Simulation summary

Compound  Symmetry  Method  Remark  Result
Ag3 F14  I4/m, #87  DFT-PBE  -  total magnetic moment per formula unit 1.00 μ_B
Al3 Mn1 Si2 Y3  P-62m, #189  MS2  other calculations of this phase find no net moment  magnetic moment 2.24 μB/formula unit
Ta6 Ti1 W5  P2/m, #10  DFT-r2SCAN  -  magnetic moment 0.00 μB/formula unit
O2 Pd1 V1  R-3m, #166  DFT-r2SCAN  -  total magnetic moment per formula unit 0.00 μB
Sc2NH  P3m1  DFT-r2SCAN  the magnetic order is undecided  magnetic moment 0.7 μB per formula unit
Mg3Hg2  P4/mbm  DFT-PBE  -  total spin moment 0.00 μB per formula unit
CsKMnCl4Br2  I-4m2  TM  another spin order may be lower  magnetic moment per formula unit 3.00 μB
Cu1 Mn8 O48 Te8 Y7  P1, #1  r²SCAN+U  the magnetic order is undecided  magnetic moment 30.00 μB/formula unit